Crystal; Symmetry; Method; L* (CIELAB colour); a* coordinate in CIELAB color space; Yellowness (b*); Colour coordinate C* (CIELAB)
ThAu2Ge2; I4/mmm, tetragonal; r2SCAN; 80; -1; 1; 1
Zr4AuC2; Cmcm, orthorhombic; r2SCAN; 70; 3; 1; 3
Zr5Pd; P4/mmm, tetragonal; r2SCAN; 82; 1; 5; 5
Y3NiGa3Ge2; P-62m; r2SCAN; 76; 0.00; -2; 2
Zr6Rh5Pt; Immm, orthorhombic; r2SCAN; 72; 9; 8; 12
Rh2NbIn; P4/mmm; r2SCAN; 80; 4; 3; 5
HfZn3; P63/mmc; r2SCAN; 79; 0.00; 3; 3
TaRh2Pt6; P42/mnm, tetragonal; r2SCAN; 82; 3; -1; 4
YbNi4Tl; F-43m, cubic; r2SCAN; 80; 4; 16; 17
EuCo2Al9; P6/mmm, hexagonal; r2SCAN; 81; -2; 3; 3
Ca2Pd3Ge4Si; P-4m2, tetragonal; r2SCAN; 75; 3; 3; 4
Gd3NiSi2; Pnma; r2SCAN; 73; 1; 2; 2